Simulation summary

Q: What does HSE give for Ca3Ga2Si3O12 in Ia-3d?
A: The net moment is 0.00 μB/formula unit.

Q: What does optB86b-vdW give for NaLiEr2Te4 in R-3m, #166 (remark: 4f moments left out)?
A: The total magnetic moment per formula unit is 0.00 Bohr magnetons.

Task: estimate the rev-vdW-DF2 result for Hg3TeF6 in R-3, #148.
Answer: magnetic moment 0.00 μB/formula unit

Task: estimate the HSE result for Ba3FeRuZnO9 in P3m1, #156 (remark: not the ground state).
Answer: net moment 6.0 μB/formula unit

Q: What does r²SCAN give for Rb4IO6 in R-3c, #167?
A: The magnetic moment per formula unit is 1.00 μB.

Task: estimate the r2SCAN+U+rVV10 result for K2Co(CO3)2·4H2O in P21/c.
Answer: net magnetic moment 3.00 μB/formula unit

Task: estimate the HSE result for Li2Cu4TaVS8 in P-42m, #111.
Answer: total magnetic moment 0.00 μB/formula unit

Q: What does MS0 give for CePtIn2 in Cmcm, #63 (remark: other calculations of this phase find no net moment)?
A: The magnetic moment is 1.06 μB/formula unit.

Q: What does AM05 give for Co3Pt2Cu3 in P4mm, #99?
A: The magnetic moment per formula unit is 6.02 μB.

Q: What does r²SCAN give for Ti2MnCoRh2Al2 in P-4m2, #115?
A: The total magnetic moment is 1.62 μB per formula unit.

Task: estimate the SCAN result for B20 MnSi.
Answer: total spin moment 2.01 μB per formula unit

Task: estimate the r2SCAN+rVV10 result for LaIn4 in Cmmm, #65.
Answer: magnetic moment 0.00 μB per formula unit

Q: What does LDA give for CdI2-type FeI2 (remark: other calculations of this phase find no net moment)?
A: The total magnetic moment is 4.00 μB per formula unit.

Q: What does r²SCAN give for ScSeF in I4/m, #87?
A: The net magnetic moment is 0.00 μB per formula unit.

Q: What does HSE give for ErCu4Zn in F-43m, #216 (remark: another spin order may be lower)?
A: The magnetic moment is 3.05 μB per formula unit.

Q: What does r²SCAN give for KMoO3 in Cmcm, #63?
A: The magnetic moment is 0.00 μB/formula unit.

Q: What does r²SCAN give for Cs2Co3(N3)8 in P21/c, #14?
A: The total spin moment per formula unit is 0.00 μB.

Task: estimate the r²SCAN result for double perovskite Sr2AlTaO6.
Answer: magnetic moment per formula unit 0.00 μB

Task: estimate the HSE result for V3Au5 in Amm2, #38 (remark: another spin order may be lower).
Answer: magnetic moment 9.14 μB/formula unit

Task: estimate the r2SCAN+rVV10 result for Lu4In2Se7 in Amm2, #38.
Answer: net moment per formula unit 0.00 μB

Task: estimate the HSE06+D3 result for Bi2S3 in Pnma, #62.
Answer: magnetic moment 0.00 μB/formula unit

Q: What does r²SCAN give for Cu2CoF5 in C2/c (remark: another spin order may be lower)?
A: The magnetic moment is 4.0 μB/formula unit.

Q: What does r2SCAN+rVV10+SOC give for MnPtSe4 in P2/m (remark: other calculations of this phase find no net moment)?
A: The magnetic moment per formula unit is 3.07 μB.

Task: estimate the r²SCAN result for Cs7Fe4As4Cl5 in P4/mmm, #123.
Answer: total magnetic moment 0.00 μB per formula unit